{"compound": "VMnIrNi", "space_group": "Pmmm, no. 47", "method": "r2SCAN+rVV10", "remark": "doubtful", "unit cell volume (4 atoms) [Å³]": 50.48, "volume per atom [Å³]": 12.62}
{"compound": "MnFe2PdNi12", "space_group": "R-3m, no. 166", "method": "DFT-PBEsol", "unit cell volume (hexagonal axes) [Å³]": 523.0, "number of atoms in the cell": 48}
{"compound": "Sr2SnTiO6", "space_group": "P4/mmm, no. 123", "method": "DFT-PBEsol", "cell volume (10 atoms) [Å³]": 126.1}
{"compound": "MgTl2Se4", "space_group": "R-3m, no. 166", "method": "BEEF-vdW", "unit cell volume (hexagonal axes, 21 atoms) [Å³]": 651.9, "volume per atom [Å³]": 31.04}
{"compound": "MgBeZn2O4", "space_group": "I-42m, no. 121", "method": "DFT-PBEsol", "volume of the unit cell (Z = 2) [Å³]": 165.5, "volume per atom [Å³]": 10.34}
{"compound": "Cd5Be2S6Se", "space_group": "R3m, no. 160", "method": "DFT-r2SCAN", "unit-cell volume (hexagonal axes) [Å³]": 949.9, "number of atoms in the cell": 42}
{"compound": "Ag3OF2", "space_group": "C2/m, no. 12", "method": "DFT-r2SCAN", "unit cell volume (24 atoms) [Å³]": 338.6}
{"compound": "MgSnPb3Se5", "space_group": "Cm", "method": "DFT-HSE06", "conventional cell volume [Å³]": 546.5, "number of formula units Z": 2, "volume per atom [Å³]": 27.32}
{"compound": "NpPt", "space_group": "Cmcm, no. 63", "method": "DFT-HSE06", "volume of the conventional unit cell [Å³]": 189.1, "number of atoms in the cell": 8, "volume per atom [Å³]": 23.64}
{"compound": "Ti9C6Sb2", "space_group": "C2/m, no. 12", "method": "DFT-r2SCAN", "unit cell volume (Z = 2) [Å³]": 462.7}
{"compound": "FeCr2O4", "space_group": "Fd-3m, no. 227", "method": "DFT-PBEsol", "unit cell volume (Z = 8) [Å³]": 565.6}
{"compound": "Ba5Y", "space_group": "P4/mmm", "method": "DFT-r2SCAN", "conventional cell volume (Z = 1) [Å³]": 357.9}
{"compound": "SrMgSSe", "space_group": "R3m, no. 160", "method": "PET-OMat-S+D3(BJ) (machine-learned potential)", "unit cell volume (hexagonal axes) [Å³]": 277.7, "number of formula units Z": 3}
{"compound": "In2GaP2As", "space_group": "I-4m2, no. 119", "method": "DFT-PBEsol", "cell volume V [Å³]": 292.7, "number of atoms in the cell": 12, "volume per atom [Å³]": 24.39}
{"compound": "AlTa2O6", "space_group": "Cmmm, no. 65", "method": "DFT-r2SCAN", "volume of the unit cell [Å³]": 1542, "number of atoms in the cell": 144, "volume per atom [Å³]": 10.71}
{"compound": "Ta4Fe4BiSb3", "space_group": "P-43m, no. 215", "method": "DFT-r2SCAN", "conventional cell volume (Z = 1) [Å³]": 210.4}
{"compound": "HgCdSTe", "space_group": "R3m, no. 160", "method": "Stillinger-Weber (force field)", "conventional cell volume (hexagonal axes) [Å³]": 349.4, "number of formula units Z": 3}
{"compound": "TiZr2Ru", "space_group": "I4/mmm", "method": "r2SCAN+SOC", "unit cell volume [Å³]": 298.4, "number of formula units Z": 4}
{"compound": "SnHfSiGeO7", "space_group": "P1, no. 1", "method": "MACE-MPA-0 (machine-learned potential)", "unit cell volume [Å³]": 149.4, "number of formula units Z": 1}
{"compound": "Pt8Al", "space_group": "I4/mmm, no. 139", "method": "MEAM (force field)", "cell volume (Z = 2) [Å³]": 266.5}
{"compound": "NpI2Br2", "space_group": "P2/m, no. 10", "method": "r2SCAN+rVV10", "cell volume V (Z = 1) [Å³]": 195.7, "volume per atom [Å³]": 39.14}
{"compound": "Ge2SSe", "space_group": "R-3m, no. 166", "method": "DFT-PBEsol", "volume of the unit cell (hexagonal axes) [Å³]": 243.2, "number of formula units Z": 3, "volume per atom [Å³]": 20.27}
{"compound": "Fe4Al3", "space_group": "I4/mmm, no. 139", "method": "MEAM (force field)", "cell volume V [Å³]": 175.4, "number of formula units Z": 2}
{"compound": "Cs2NaLiSe2", "space_group": "P-4m2", "method": "TM", "unit cell volume (6 atoms) [Å³]": 183.3}